DFT results

According to DFT-r2SCAN, TaZr7 (Fm-3m, no. 225) has an average partial charge on zirconium by Bader partitioning of 0.28 e and an average partial charge on tantalum by Bader partitioning of -1.85 e. According to DFT-r2SCAN, the (01-12) surface of Sr3MgPtO6 (R-3c) (ending in O over SrMg and, on the other side, ending in O over Sr) has a mean surface excess energy per unit area of 1.50 J/m^2, an occupied surface-state energy relative to the VBM of 0.13 eV, an energy separation of unfilled surface states below the conduction-band bottom of 2.07 eV and an average tensile surface stress (τ11 + τ22)/2 of -0.4 N/m. At the r2SCAN+rVV10 level, Al2CaBa2P4 (C2/m, no. 12) shows a ΔEf of -1.2 eV atom⁻¹. At the DFT-HSE06 level, AuY7S5 (Cmcm, no. 63) shows a calculated E_gap of 0.0 eV. According to DFT-r2SCAN, Pd3IrY4 (Pmm2, no. 25) has a ratio of absorption cross-section to particle volume for a small sphere suspended in water at wavelengths of 400 to 700 nm of 18 μm²/μm³ and a ratio of absorption cross-section to particle volume for a small sphere suspended in water at wavelengths of 700 to 1350 nm of 6.5 μm²/μm³. At the r2SCAN+rVV10 level, a-Hf-O-N (N/(N+O) = 0.46) (remark: a learned potential made the glass; this method failed its lab check; its conductivities tend to be low) shows a vibrational thermal conductivity at 100 K in the Allen–Feldman model of 0.396 W/m-K, a vibrational thermal conductivity at 150 K in the Allen–Feldman model of 0.530 W/m-K, a vibrational thermal conductivity at 200 K in the Allen–Feldman model of 0.636 W/m-K, a vibrational thermal conductivity at 250 K in the Allen–Feldman model of 0.715 W/m-K, a vibrational thermal conductivity at 400 K in the Allen–Feldman model of 0.846 W/m-K and a vibrational thermal conductivity at 500 K in the Allen–Feldman model of 0.888 W/m-K. At the DFT-r2SCAN level, Pt4RhHf (C2/m, no. 12) shows a L* of 82, a CIELAB a* of 3, a colour coordinate b* of 5 and a metric chroma C*ab of 6. At the r2SCAN shifted to the HSE06 gap level, HgCu2CaRa2O6 (P4/mmm, no. 123) shows a calculated onset energy in excess of the band gap Eg of 0.92 eV, an energy at which direct absorption first reaches 10 per micrometre of 2.60 eV, an absorption coefficient at 589 nm from direct transitions of 0.00 per μm and an ideal solar conversion efficiency of a 0.5 micron thick PV cell without phonon-assisted absorption of 6.7 %. According to PET-MAD-S 1.6 (machine-learned potential), Hg2CuLa (Cmcm, no. 63) has a polycrystalline shear modulus in the Voigt-Reuss-Hill approximation of 12.90 GPa, a Young's modulus E in the Hill approximation of 36.28 GPa, a highest Γ-point phonon frequency of the simulation cell of 131.1 cm-1, a νH of 0.407, a longitudinal sound velocity vl (polycrystalline) of 2.770 km/s and a polycrystalline shear wave velocity of 1.099 km/s. According to DFT-r2SCAN, AlCoRuNb (P4mm, no. 99) (remark: not the ground state) has a length of lattice vector a of 3.055 Å and a c-axis lattice parameter of 17.92 Å. At the PBEsol+U level, ZrSrP2O8 (C2/m, no. 12) (remark: doubtful) shows a hole eff. mass (directional harmonic avg.) of 5.415 m0. According to DFT-r2SCAN, AcGa3(BO3)4 (R32) has a calculated smallest direct gap including spin–orbit coupling (SOC) of 5.04 eV.